Calculated properties

Task: estimate the DFT (r2SCAN) result for TiVGe<sub>4</sub> (space group No. 22).
Answer: unit-cell volume (24 atoms) 362.8 Å³ and volume per atom 15.12 Å³